Task: estimate the DFT-r2SCAN result for TiMoN (#156).
Answer: average volume per atom 12.1 Å^3/atom

Q: What does r2SCAN+rVV10 give for CsTl2TaTe4 (I-42m)?
A: The G-modulus is 7 GPa and the Young's modulus (Y) is 19 GPa.

Q: What does r2SCAN+U give for NaNiTc2O6 (C2/m)?
A: The magnetic moment per atom is 0.00 μB per atom.

Task: estimate the DFT-r2SCAN result for Ag2AuIn5Bi (#46).
Answer: G-modulus 17 GPa and Young's modulus (Y) 47 GPa

Task: estimate the PBEsol+DMFT at 600 K with a fixed double counting result for RbCo5In6 (#191) (double counting: fixed, kelvin: 600).
Answer: relative DMFT spectral weight of the magnetic ions at the poorer gap edge (taken as 0 for no gap or a gap set by a wide band) 0.0 %

Q: What does PBE+D4 give for hcp Cd (P63/mmc)?
A: The lowest optical phonon frequency at Γ (imaginary shown as negative) is 41.88 cm^-1.

Task: estimate the HSE06 with spin-orbit coupling result for CaI3(SCN) (Pmn21).
Answer: HSE06+SOC band gap 1.64 eV, VBM spin splitting (HSE06) 0.000 meV, αR (VBM, HSE06) 0.03 eV Å, conduction-band-edge spin splitting calculated with HSE06 2 meV, valley splitting energy at the top of the valence band with the HSE06 hybrid functional 0.000 meV and difference between the minimum direct gap and the fundamental gap (HSE06+SOC) 0.06 eV

Task: estimate the DFT-r2SCAN result for AlB2-type niobium diboride.
Answer: ρλ figure of merit for basal-plane transport 6.043 10⁻¹⁶ Ω m² and bulk resistivity × MFP, c direction 5.931 10⁻¹⁶ Ω m²